| Crystal | Space group | Theory | Heat capacity at 50 K and constant volume [J/(mol K)] | Heat capacity at 100 K and constant volume [J/(mol K)] | Heat capacity at 200 K and constant volume [J/(mol K)] | Heat capacity at 298 K and constant volume [J/(mol K)] | Heat capacity at 600 K and constant volume [J/(mol K)] | Heat capacity at 1000 K and constant volume [J/(mol K)] |
|---|---|---|---|---|---|---|---|---|
| cuprous aluminum tetrachloride (CuAlCl4) | P-42c | r2SCAN meta-GGA | 54.6 | 90.6 | 122.4 | 135.0 | 145.8 | 148.2 |
| LaIrO3 | Pnma | r2SCAN meta-GGA | 20.5 | 47.5 | 83.0 | 100.5 | 117.5 | 122.0 |
| iron oxide Fe4O5 | Cmcm | r²SCAN+U | 19.8 | 70.2 | 145.8 | 180.9 | 211.5 | 219.6 |
| Ba3Te4O11 | P-1 | r2SCAN meta-GGA | 119 | 218 | 317 | 367 | 423 | 439 |
| LiNO2·H2O | P2_1/c | r²SCAN+rVV10 | 19.6 | 47.6 | 79.8 | 98.7 | 130.9 | 149.1 |
| palladium chromium titanium oxide PdCrTiO6 | P4_2nm | r2SCAN meta-GGA | 13.5 | 52.2 | 123.3 | 163.8 | 206.1 | 216.9 |
| yttrium scandium oxide Y7ScO12 | C2/c | r2SCAN meta-GGA | 42 | 150 | 320 | 400 | 470 | 488 |
| dysprosium nickel boride DyNiB4 | I4/mmm | r2SCAN meta-GGA | 13.8 | 36.0 | 72.0 | 97.2 | 130.8 | 142.2 |
| lanthanum yttrium indium telluride LaY2In3Te6 | C2/m | r²SCAN+rVV10 | 182 | 258 | 288 | 294 | 298 | 299 |
| Ba2BN2F | Pnma | r2SCAN meta-GGA | 37.2 | 75.6 | 106.8 | 119.4 | 136.2 | 143.4 |
| CN | Pnnm | r2SCAN meta-GGA | 0.2 | 1.2 | 7.8 | 16.0 | 34.2 | 43.0 |
| BiCoO(PO4) | P21/c | r²SCAN+U | 28.8 | 67.2 | 115.2 | 142.4 | 178.4 | 191.2 |